DFT results

At the BEEF-vdW level, the (001) facet of monoclinic Rh2Ga5 in C2/c (10.7 Å film) (remark: doubtful: it includes the strain energy of another functional's geometry) shows a surface energy of 1.03 J/m2.

According to DFT (r2SCAN), the (100) facet of tetragonal Ni13Pd5In6N4 in P4/mmm (no spin) has a surface energy of 1.34 J/m2.

According to DFT (r2SCAN), the (001) facet of orthorhombic KInS in Cmcm (12.0 Å film) has a surface energy of 0.22 J/m2.

According to r²SCAN+rVV10, the (110) facet of tetragonal TiAuAl in I4mm (6.2 Å film) (remark: doubtful: it includes the strain energy of another functional's geometry) has a surface energy of 1.77 J/m2.

At the PET-OMAD-S (machine-learned potential) level, the (110) surface of rock-salt GaN in Fm-3m (10.5 Å film) shows a surface energy of 1.93 J/m2.

According to DFT (r2SCAN), the (101) facet of orthorhombic CuAlW2N4 in Pnnm (remark: may be polar) has a surface energy of 1.91 J/m2.

According to DFT (r2SCAN), the (112) facet of tetragonal Zr4NiZn in I422 (no spin) has a surface energy of 1.72 J/m2.

At the hybrid DFT (HSE06) level, the (100) facet of monoclinic La2AlSi in P21/m (11.7 Å film) (remark: doubtful: it includes the strain energy of another functional's geometry) shows a surface energy of 1.15 J/m2.